Within r²SCAN+rVV10, Fr₄ZrSe₄ in I4̄2m is found to have an energy spacing of the two uppermost valence bands of 0.00 eV.

CsNi₂S₃ in P3̄m1 was studied in DFT (r2SCAN), where its energy spacing of the two uppermost valence bands equals 0.00 eV.

FrNO₂ in P3₁21 was studied in DFT (r2SCAN), where its energy spacing of the two uppermost valence bands equals 0.07 eV.

C₁₉H₁₈OS in P1̄ was studied in r²SCAN+rVV10, where its energy spacing of the two uppermost valence bands equals 0.07 eV.

Tl₂SiSe₂S in C2/m was studied in r²SCAN+rVV10, where its energy spacing of the two uppermost valence bands equals 0.02 eV.

Within r²SCAN+rVV10, C₅H₅NOS in Pna2₁ is found to have an energy spacing of the two uppermost valence bands of 0.00 eV.

Within r²SCAN+rVV10, Sr₃Al₂As₄ in C2/c is found to have an energy spacing of the two uppermost valence bands of 0.37 eV.

Within DFT (r2SCAN), RbBa(CO3)F in P-6m2 is found to have an energy spacing of the two uppermost valence bands of 1.00 eV.

C₈H₅ClN₂O in P2₁/c was studied in r²SCAN+rVV10, where its energy spacing of the two uppermost valence bands equals 0.00 eV.

Y₃Ag₃Bi₄ in I4̄3d was studied in r²SCAN+rVV10, where its energy spacing of the two uppermost valence bands equals 0.00 eV.

Within DFT (r2SCAN), ZnScAlS₄ in Imma is found to have an energy spacing of the two uppermost valence bands of 0.07 eV.

CsVMoO₆ in P3 was studied in DFT (r2SCAN), where its energy spacing of the two uppermost valence bands equals 0.13 eV.